Computed values

2H-WS2 in P63/mmc | rVV10 | unit cell volume (6 atoms): 111.4 Å³
tetragonal Ti6AlInN2 (titanium aluminum indium nitride) in P4/mmm, no. 123 | MACE-MPA-0 (machine-learned potential) | volume of the unit cell: 144.8 Å³ | number of formula units Z: 1 | volume per atom: 14.48 Å³
monoclinic Cd4 Mg2 S5 Te1 in Cm, no. 8 | PET-OMAD-S (machine-learned potential) | volume of the unit cell (Z = 2): 612.0 Å³
tetragonal Mo5RuGe2 (molybdenum ruthenium germanide) in P-4m2, no. 115 | PBEsol | unit-cell volume (8 atoms): 116.9 Å³ | volume per atom: 14.61 Å³
monoclinic SrCa3Au4P4 (strontium calcium gold phosphide) in C2/m, no. 12 | HSE06 | cell volume: 514.7 Å³ | number of atoms in the cell: 24 | volume per atom: 21.45 Å³
Heusler TaRu2Al in Fm-3m, no. 225 | BEEF-vdW | unit cell volume: 237.6 Å³ | number of atoms in the cell: 16
LiCdAs in P63mc | MS-B86bl | unit-cell volume: 124.9 Å³ | number of atoms in the cell: 6 | volume per atom: 20.82 Å³
orthorhombic GaSn2Sb (gallium tin antimonide) in Pmm2, no. 25 | r2SCAN+rVV10 | unit cell volume: 2530 Å³ | number of formula units Z: 20
YGa in Cmcm | r²SCAN | unit cell volume: 191.3 Å³ | number of formula units Z: 4
SnZn3S2Se2 in Cmm2 | r²SCAN | conventional cell volume: 370.0 Å³ | number of formula units Z: 2
cubic LuOs2Ge (lutetium osmium germanide) in Fm-3m, no. 225 | r²SCAN | conventional cell volume: 253.8 Å³ | number of atoms in the cell: 16
Y4Rh3Pd in P4/mmm | HSE06 | volume of the unit cell: 161.8 Å³ | number of atoms in the cell: 8